Computed values

Crystal	Symmetry	Method	Remark	Result
Sc9B6N4H4	P3m1	DFT (r2SCAN)	-	cell volume V (23 atoms) 233.9 Å³; volume per atom 10.17 Å³
CsCl-type CsI	-	DFT (r2SCAN)	-	cell volume V 98.00 Å³; number of formula units Z 1
CdMn2SnO6	R3	r²SCAN+U	-	cell volume V (hexagonal axes) 345.9 Å³; number of atoms in the cell 30
Sc2Co4BCSi2	Amm2	vdW-DF3-opt2	-	cell volume V 226.0 Å³; number of atoms in the cell 20
ordered Ti0.5Zr0.5In0.5Ga0.5	P4mm	SevenNet-l3i5 (machine-learned potential)	doubtful: it relaxed to a cell whose proportions differ from the given one's by over 8%	cell volume V (4 atoms) 76.43 Å³
Ni3NbO6	P-1	r²SCAN+U	-	cell volume V 824.0 Å³; number of atoms in the cell 80; volume per atom 10.30 Å³
BaLa2Mn2O7	I4/mmm	r²SCAN+U	-	cell volume V (Z = 2) 321.8 Å³
V4Fe2C	Fd-3m	DFT (PBE)	-	cell volume V 1281 Å³; number of formula units Z 16; volume per atom 11.44 Å³